Formula & Space group & Method & Result \\
\hline
Mg14Si5O24 & Pbam & HSE06 & cell volume V 837.2 Å³; number of atoms in the cell 86; volume per atom 9.735 Å³ \\
Cu3SiO3 & P1 & r2SCAN & unit cell volume 882.0 Å³; number of formula units Z 10 \\
Tl5BiS4 & C2/m & r²SCAN+rVV10 & unit cell volume 569.0 Å³; number of formula units Z 2; volume per atom 28.45 Å³ \\
Na2MgSn & P6_3/mmc & r2SCAN & conventional cell volume (8 atoms) 220.6 Å³ \\
Ag7PbCr8Zr8S32 & Fmm2 & r2SCAN & cell volume V 4679 Å³; number of formula units Z 4; volume per atom 20.89 Å³ \\
R8 Sn & R-3 & PBEsol & unit-cell volume (hexagonal axes, 24 atoms) 725.1 Å³ \\
La2CdIn5 & I4/mmm & r2SCAN & conventional cell volume (16 atoms) 429.6 Å³ \\
Zn2NF & P2_12_12_1 & r²SCAN+rVV10 & unit cell volume (Z = 4) 218.7 Å³; volume per atom 13.67 Å³ \\